[PET-MAD-S 1.6 (machine-learned potential)] AuCu3-type LuPd3: unit cell volume (4 atoms) = 66.52 Å³
[r2SCAN+rVV10] K2Hg3Ta2S8 [C2]: unit cell volume (Z = 2) = 802.2 Å³
[HSE] ScAl2Si [Cmcm]: unit cell volume = 271.9 Å³, number of formula units Z = 4, volume per atom = 17.00 Å³
[PET-OMat-S (machine-learned potential)] Y4Co2Pt2BC [I4/mmm]: unit cell volume (20 atoms) = 363.0 Å³
[PET-OMAD-S (machine-learned potential)] ZnTe (zinc telluride) [P63/mmc]: unit cell volume = 91.81 Å³, number of atoms in the cell = 4, volume per atom = 22.95 Å³
[r²SCAN] KClF6 [R-3]: unit cell volume (hexagonal axes, Z = 3) = 337.4 Å³, volume per atom = 14.06 Å³
[GGA-PBE] CsAlO2 (cesium aluminate) [P63mc]: unit cell volume (Z = 4) = 289.0 Å³
[GGA-PBEsol] MgHgO2 [R-3m]: unit cell volume (hexagonal axes) = 159.7 Å³, number of formula units Z = 3
[r²SCAN] TlAuI2 [C2/m]: unit cell volume (8 atoms) = 337.8 Å³
[GGA-PBE] RuAl2 [I4/mmm]: unit cell volume (6 atoms) = 83.87 Å³
[SevenNet-l3i5 (machine-learned potential)] La2SnO4 [I4/mmm]: unit cell volume (14 atoms) = 249.4 Å³
[LDA] PtS2 [Fd-3m]: unit cell volume (Z = 16) = 956.6 Å³
[PET-MAD-S 1.6 (machine-learned potential)] Hf5ZrN6 [P-6m2]: unit cell volume = 139.2 Å³, number of formula units Z = 1, volume per atom = 11.60 Å³
[HSE] MoWAl10 [P312]: unit cell volume = 181.9 Å³, number of formula units Z = 1, volume per atom = 15.16 Å³
[rev-vdW-DF2] AgAuCl4 (silver tetrachloroaurate) [I4/m]: unit cell volume = 288.7 Å³, number of formula units Z = 2
[SevenNet-l3i5 (machine-learned potential)] Ta5VCoSb [Pmm2]: unit cell volume = 137.0 Å³, number of formula units Z = 1
[r²SCAN] Ti5TaIn4 [P4/mmm]: unit cell volume (Z = 1) = 190.0 Å³
[PET-OMat-S (machine-learned potential)] Rb2PbI4 [C2/m]: unit cell volume (Z = 2) = 675.5 Å³, volume per atom = 48.25 Å³
[GGA-PBEsol] Cr2Ni3 [I4/mmm]: unit cell volume = 105.7 Å³, number of atoms in the cell = 10
[GGA-PBEsol] WHg2TlF6 [Immm]: unit cell volume (Z = 2) = 439.5 Å³
[GGA-PBE] Ga4Sb3P [P-43m]: unit cell volume = 221.0 Å³, number of atoms in the cell = 8
[PET-OMat-S (machine-learned potential)] alpha-quartz silica [P3221]: unit cell volume = 119.6 Å³, number of atoms in the cell = 9
[GGA-PBEsol] LaYAgAl [P4mm]: unit cell volume = 98.15 Å³, number of atoms in the cell = 4
[r2SCAN+rVV10] PtN2O7 [P-1]: unit cell volume (Z = 8) = 990.4 Å³, volume per atom = 12.38 Å³
[r²SCAN] Sc4ZrN [C2/c]: unit cell volume (24 atoms) = 485.4 Å³
[revTPSS] wurtzite-stannite copper cadmium germanium sulfide [Pmn21]: unit cell volume = 318.2 Å³, number of formula units Z = 2
[r²SCAN] Cs2AsNO6 [Pmm2]: unit cell volume (Z = 1) = 191.2 Å³
[GFN1-xTB (tight binding)] lonsdaleite-type tin: unit cell volume (4 atoms) = 138.1 Å³, volume per atom = 34.52 Å³
[GGA-PBEsol] Ba2EuSb2 [P-3m1]: unit cell volume (Z = 1) = 199.2 Å³
[r²SCAN] La8Zn7C8As [Cm]: unit cell volume (Z = 2) = 968.6 Å³
[PET-MAD-S 1.6 (machine-learned potential)] CsMgBeI5 [P1]: unit cell volume (8 atoms) = 334.4 Å³
[r²SCAN] Ba3Ni17Ga10 [P-3m1]: unit cell volume = 455.4 Å³, number of atoms in the cell = 30